Calculated properties

C on O's site next to In on Ga's site in β-Ga2O3 [C2/m] was studied in PBE0, where its binding energy ((C_O–In_Ga)³⁺ from C_O³⁺ + In_Ga⁰, positive if bound) equals -0.10 eV, its binding energy ((C_O–In_Ga)⁰ from C_O⁰ + In_Ga⁰, positive if bound) equals -0.18 eV, its binding energy ((C_O–In_Ga)⁻ from C_O⁻ + In_Ga⁰, positive if bound) equals -0.23 eV and its binding energy ((C_O–In_Ga)²⁻ from C_O²⁻ + In_Ga⁰, positive if bound) equals -0.04 eV. The carbon–carbon complex (C_O–C_O) in monoclinic hafnium(IV) oxide was studied in HSE06 hybrid DFT (remark: a level of C_O–C_O may be missing), where its binding energy (Fermi level in the middle of the gap, positive if bound) equals 6.14 eV, its binding energy (Fermi level at the conduction band minimum, positive if bound) equals -1.09 eV and its binding energy (neutral defects, positive if bound) equals 5.19 eV. The nitrogen–indium complex (N_O–In_Sn) in α-tin(II) oxide was studied in HSE06 hybrid DFT, where its binding energy (Fermi level at the valence band maximum, positive if bound) equals 0.28 eV, its binding energy (Fermi level in the middle of the gap, positive if bound) equals -0.27 eV, its binding energy (Fermi level at the conduction band minimum, positive if bound) equals -0.40 eV and its binding energy (neutral defects, positive if bound) equals 0.28 eV. The vacancy–selenium complex (V_Ga–Se_As) in gallium monoarsenide was studied in HSE06 hybrid DFT (remark: v_Ga can rearrange into a lower defect), where its binding energy (Fermi level at the valence band maximum, positive if bound) equals 0.69 eV, its binding energy (Fermi level in the middle of the gap, positive if bound) equals 1.37 eV, its binding energy (Fermi level at the conduction band minimum, positive if bound) equals 1.39 eV and its binding energy (neutral defects, positive if bound) equals 2.03 eV.